First-principles data

At the SevenNet-l3i5 (machine-learned potential) level, CrB-type CaSi in Cmcm shows a conventional cell volume (8 atoms) of 190.4 Å³.

According to vdW-DF3-opt2, orthorhombic CsRbLi$_{2}$Hg$_{2}$S$_{4}$ in No. 35 has a cell volume (20 atoms) of 523.9 Å³.

At the SevenNet-0 (machine-learned potential) level, LiPbAs in P42/mmc (remark: doubtful: it relaxed to a cell whose proportions differ from the given one's by over 8%) shows a cell volume V (6 atoms) of 173.9 Å³.

At the r2SCAN meta-GGA level, Ca3H(BH4)2As in P21 shows a cell volume of 379.2 Å³, a number of formula units Z of 2 and a volume per atom of 12.64 Å³.

According to r2SCAN+rVV10, trigonal KY$_{2}$AsTe$_{2}$ in No. 164 has a unit cell volume (6 atoms) of 185.5 Å³ and a volume per atom of 30.91 Å³.

At the r2SCAN meta-GGA level, trigonal In$_{2}$GaNSb$_{2}$ in No. 156 shows a conventional cell volume of 156.1 Å³ and a number of atoms in the cell of 6.

According to HSE06 hybrid DFT, rhombohedral InGa$_{3}$AsBi$_{3}$ in No. 160 has a unit-cell volume (hexagonal axes) of 749.3 Å³ and a number of formula units Z of 3.

According to HSE06 hybrid DFT, orthorhombic TiHfB$_{2}$ in No. 38 has a unit cell volume of 93.85 Å³, a number of formula units Z of 2 and a volume per atom of 11.73 Å³.

At the DFT (PBEsol) level, Sn2TeO5 in C2/c shows a cell volume of 455.1 Å³ and a number of formula units Z of 4.

According to DFT (PBE), hexagonal Ba$_{2}$Hf$_{2}$P$_{3}$Cl$_{3}$ in No. 187 has a conventional cell volume (Z = 1) of 264.2 Å³.

At the r2SCAN meta-GGA level, monoclinic La$_{3}$NiPt in No. 11 shows a unit cell volume (Z = 2) of 269.9 Å³.

According to r2SCAN meta-GGA, monoclinic Ca$_{2}$RuO$_{5}$ in No. 5 has a unit cell volume of 384.0 Å³ and a number of atoms in the cell of 32.